Calculated properties

YAu$_{2}$GaAl (#129) was studied in r²SCAN, where its average QTAIM atomic volume of Y equals 16.6 Å3, its average QTAIM atomic volume of Au equals 28.7 Å3, its average QTAIM atomic volume of Ga equals 15.7 Å3 and its average QTAIM atomic volume of Al equals 7.9 Å3.
Within r²SCAN, Sr2InSn6 (Immm) is found to have an absorption cross section per unit volume of a small sphere in water from 400 to 700 nm of 12 μm²/μm³ and an absorption cross section per unit volume of a small sphere in water from 700 to 1350 nm of 5.7 μm²/μm³.
Within r2SCAN with HSE06 band edges, H$_{i}$ in Sr$_{2}$CaO$_{3}$ (#164) (under the most favorable growth conditions for the defect) is found to have a formation energy (charge +1, Fermi level at VBM) of -1.44 eV and a formation energy (charge -1, Fermi level at VBM) of 5.51 eV.
Within BLYP+SOC, UPtGe (#189) is found to have an electronic density of states near the Fermi level (within about 0.2 eV) of 1.715 states/eV per atom, a highest spin moment of any atom of 1.829 μ_B and a max. abs. orbital moment on a single atom of 2.078 μ_B.